Computed values

1. rock-salt NTh: HSE06+D3 formation energy -1.8 eV/atom [measured: formation enthalpy = -391.2 kJ/mol (298 K)]
2. CPb₄Si₃ [No. 156]: r²SCAN formation energy 0.7 eV/atom
3. BaCsPS₄ [No. 62]: r2SCAN+rVV10 formation energy -1.5 eV/atom
4. Cr₁₄MoW [No. 123]: r²SCAN formation energy 0.1 eV/atom
5. RbFeHfTe3 [P-1]: r2SCAN+rVV10 formation energy -0.8 eV/atom
6. CsYHf2O6 [P-31m]: r2SCAN0 formation energy -3.4 eV/atom
7. Co₁₄IrPt [No. 123]: r²SCAN formation energy 0.0 eV/atom
8. LiNaNb₂Se₆ [No. 25]: PBEsol formation energy -0.6 eV/atom
9. MgS₈Ti₄ [No. 166]: r²SCAN formation energy -1.6 eV/atom
10. RbK2As [Fm-3m]: r2SCAN+rVV10 formation energy -0.5 eV/atom
11. OY₃ [No. 167]: r²SCAN formation energy -1.5 eV/atom
12. AlCuNiZr [No. 187]: SCAN (remark: doubtful: it includes the strain energy of another functional's geometry) formation energy -0.6 eV/atom
13. CsS₂Sb [No. 14]: r2SCAN, corrected for spin-orbit coupling formation energy -0.9 eV/atom
14. Sn₂Te₆Zr [No. 12]: HSE06+D3(BJ) formation energy -0.4 eV/atom
15. As₂PdS₄ [No. 14]: r2SCAN+rVV10 formation energy -0.2 eV/atom
16. HLiTe [No. 40]: HSE06 formation energy -0.5 eV/atom
17. Ga₁₆SbY₇ [No. 8]: r²SCAN formation energy -0.6 eV/atom
18. Co₂Ga₂Sr [No. 70]: r²SCAN formation energy -0.1 eV/atom
19. Ti₀.₈₈₁Ge₀.₁₁₉O₂ [No. 136], random mixed crystal: r²SCAN formation energy -3.1 eV/atom
20. In₂PdRh [No. 225]: r²SCAN formation energy -0.5 eV/atom
21. BHfNNb [No. 160]: GAM formation energy -0.5 eV/atom
22. Hg₃MgTe₄ [No. 160]: OFR2 formation energy -0.3 eV/atom
23. Sb4Te2S [R-3m]: r2SCAN+rVV10 formation energy -0.1 eV/atom
24. defect chalcopyrite Ga₂HgSe₄: LAK formation energy -0.6 eV/atom
25. AgAs₂In₃Se₂ [No. 115]: r²SCAN formation energy -0.5 eV/atom
26. Am₆O₁₂W [No. 148]: r²SCAN formation energy -3.1 eV/atom
27. half-Heusler BiErPt: r²SCAN formation energy -1.2 eV/atom
28. S₃SeSnTi [No. 6]: SCAN (remark: doubtful: it includes the strain energy of another functional's geometry) formation energy -0.9 eV/atom
29. N₄Na₂ReY [No. 24]: r²SCAN formation energy -0.8 eV/atom
30. Ba3Al6Ge2O16 [P1]: r²SCAN formation energy -3.0 eV/atom
31. Ga₃Li₃PdSn₂ [No. 189]: mBEEF (remark: doubtful: it includes the strain energy of another functional's geometry) formation energy -0.4 eV/atom
32. Ba2ScFeO6 [Fm-3m]: PBEsol (remark: not the ground state) formation energy -2.6 eV/atom